Calculated properties

[r²SCAN+rVV10] RuMgY2Cl (P4/nmm): density = 4.93 g/cm^3, cohesive energy per atom = 4.56 eV atom⁻¹, total density of states (TDOS) at EF = 0.459 per eV per atom